First-principles data

## AuGeP in No. 5, hole-type charge carriers
HSE06+SOC results
Seebeck coefficient (1e+18 cm⁻³ doping, 300 K): 442 uV/K
Seebeck coefficient (1e+19 cm⁻³ doping, 300 K): 254 uV/K
Seebeck coefficient (1e+20 cm⁻³ doping, 300 K): 120 uV/K
Seebeck coefficient (1e+21 cm⁻³ doping, 300 K): 44 uV/K

## Cr₃Ge/SiGe(110) Schottky junction
r2SCAN results
energy per unit interface area: 1.54 J/m^2